First-principles data

Sc8CoCu2 (C2/m), (010) surface, ending in Sc8CoCu2 over Sc8CoCu2 by r²SCAN -> Δz of surface Co (positive away from the slab center) -0.47 Å, Δz of surface Cu (positive away from the slab center) -0.29 Å
PdAu4In2 (Cmmm), (221) surface, ending in PdAu4In2 over PdAu4In2 by r²SCAN -> Δz of surface In (positive away from the slab center) 0.14 Å, Δz of surface Au (positive away from the slab center) 0.04 Å, Δz of surface Pd (positive away from the slab center) -0.17 Å
Tb₂Rh₃Sn₅(010) surface (Cmc2₁), top layer Rh, then Sn and Sn by r²SCAN -> Δz of surface Rh (positive away from the slab center) -0.22 Å
RbCrO3Cl (P21/c), (100) surface, ending in O over Rb by r²SCAN -> Δz of surface O (positive away from the slab center) 0.04 Å